First-principles data

At the DFT-r2SCAN level, skutterudite rhodium triantimonide (RhSb3) shows a vibrational contribution to the entropy at 50 K of 14.4 J/(mol K), a vibrational contribution to the entropy at 100 K of 49.2 J/(mol K), a vibrational contribution to the entropy at 200 K of 104.8 J/(mol K), a vibrational contribution to the entropy at 298 K of 142.0 J/(mol K), a vibrational contribution to the entropy at 600 K of 209.6 J/(mol K) and a vibrational contribution to the entropy at 1000 K of 260.4 J/(mol K).
According to DFT-r2SCAN, PbSbO2Cl [Cmcm] has a vibrational contribution to the entropy at 50 K of 24.5 J/(mol K), a vibrational contribution to the entropy at 100 K of 62.0 J/(mol K), a vibrational contribution to the entropy at 200 K of 120.0 J/(mol K), a vibrational contribution to the entropy at 298 K of 161.5 J/(mol K), a vibrational contribution to the entropy at 600 K of 242.5 J/(mol K) and a vibrational contribution to the entropy at 1000 K of 305.0 J/(mol K).
At the r2SCAN+U level, Ce2O3 [P-3m1] shows a vibrational contribution to the entropy at 50 K of 12.0 J/(mol K), a vibrational contribution to the entropy at 100 K of 39.0 J/(mol K), a vibrational contribution to the entropy at 200 K of 91.5 J/(mol K), a vibrational contribution to the entropy at 298 K of 132.0 J/(mol K), a vibrational contribution to the entropy at 600 K of 212.0 J/(mol K) and a vibrational contribution to the entropy at 1000 K of 274.5 J/(mol K). When it is measured, the standard entropy is 148 J/(mol K) (trigonal).
At the DFT-r2SCAN level, Cu7Al [Fm-3m] shows a vibrational contribution to the entropy at 50 K of 17.6 J/(mol K), a vibrational contribution to the entropy at 100 K of 74.4 J/(mol K), a vibrational contribution to the entropy at 200 K of 177.6 J/(mol K), a vibrational contribution to the entropy at 298 K of 249.6 J/(mol K), a vibrational contribution to the entropy at 600 K of 384.0 J/(mol K) and a vibrational contribution to the entropy at 1000 K of 484.8 J/(mol K).
According to DFT-r2SCAN, strontium nitride chloride (Sr2NCl) [R-3m] has a vibrational contribution to the entropy at 50 K of 12.0 J/(mol K), a vibrational contribution to the entropy at 100 K of 42.8 J/(mol K), a vibrational contribution to the entropy at 200 K of 94.0 J/(mol K), a vibrational contribution to the entropy at 298 K of 129.6 J/(mol K), a vibrational contribution to the entropy at 600 K of 196.4 J/(mol K) and a vibrational contribution to the entropy at 1000 K of 246.8 J/(mol K).
At the DFT-r2SCAN level, rutile-type ruthenium dioxide (RuO2) shows a vibrational contribution to the entropy at 50 K of 1.2 J/(mol K), a vibrational contribution to the entropy at 100 K of 7.5 J/(mol K), a vibrational contribution to the entropy at 200 K of 26.7 J/(mol K), a vibrational contribution to the entropy at 298 K of 45.3 J/(mol K), a vibrational contribution to the entropy at 600 K of 89.1 J/(mol K) and a vibrational contribution to the entropy at 1000 K of 125.1 J/(mol K).
At the DFT-r2SCAN level, HfNb2C3 [P-3m1] shows a vibrational contribution to the entropy at 50 K of 4.8 J/(mol K), a vibrational contribution to the entropy at 100 K of 25.8 J/(mol K), a vibrational contribution to the entropy at 200 K of 70.8 J/(mol K), a vibrational contribution to the entropy at 298 K of 110.4 J/(mol K), a vibrational contribution to the entropy at 600 K of 198.6 J/(mol K) and a vibrational contribution to the entropy at 1000 K of 271.2 J/(mol K).
At the DFT-r2SCAN level, NiSeS [P2_13] shows a vibrational contribution to the entropy at 50 K of 5.1 J/(mol K), a vibrational contribution to the entropy at 100 K of 23.7 J/(mol K), a vibrational contribution to the entropy at 200 K of 60.0 J/(mol K), a vibrational contribution to the entropy at 298 K of 86.4 J/(mol K), a vibrational contribution to the entropy at 600 K of 136.2 J/(mol K) and a vibrational contribution to the entropy at 1000 K of 173.7 J/(mol K).
According to DFT-r2SCAN, BiIn2SbO8 [Cmmm] has a vibrational contribution to the entropy at 50 K of 16 J/(mol K), a vibrational contribution to the entropy at 100 K of 62 J/(mol K), a vibrational contribution to the entropy at 200 K of 160 J/(mol K), a vibrational contribution to the entropy at 298 K of 241 J/(mol K), a vibrational contribution to the entropy at 600 K of 421 J/(mol K) and a vibrational contribution to the entropy at 1000 K of 568 J/(mol K).
At the DFT-r2SCAN level, Ag2Ga2SeS3 [C2] shows a vibrational contribution to the entropy at 50 K of 51.2 J/(mol K), a vibrational contribution to the entropy at 100 K of 116.0 J/(mol K), a vibrational contribution to the entropy at 200 K of 217.6 J/(mol K), a vibrational contribution to the entropy at 298 K of 288.0 J/(mol K), a vibrational contribution to the entropy at 600 K of 421.6 J/(mol K) and a vibrational contribution to the entropy at 1000 K of 522.4 J/(mol K).
According to DFT-r2SCAN, BaMnRhO6 [P312] has a vibrational contribution to the entropy at 50 K of 18.0 J/(mol K), a vibrational contribution to the entropy at 100 K of 52.2 J/(mol K), a vibrational contribution to the entropy at 200 K of 122.4 J/(mol K), a vibrational contribution to the entropy at 298 K of 183.6 J/(mol K), a vibrational contribution to the entropy at 600 K of 317.7 J/(mol K) and a vibrational contribution to the entropy at 1000 K of 427.5 J/(mol K).
According to DFT-r2SCAN, perovskite SrHfS3 [Pnma] has a vibrational contribution to the entropy at 50 K of 19.0 J/(mol K), a vibrational contribution to the entropy at 100 K of 57.5 J/(mol K), a vibrational contribution to the entropy at 200 K of 121.5 J/(mol K), a vibrational contribution to the entropy at 298 K of 166.0 J/(mol K), a vibrational contribution to the entropy at 600 K of 250.0 J/(mol K) and a vibrational contribution to the entropy at 1000 K of 313.0 J/(mol K).